{"formula": "La3Au3Si2", "sg": "Cmcm", "xc": "r2SCAN", "unit cell volume (32 atoms) [Å³]": 792.3}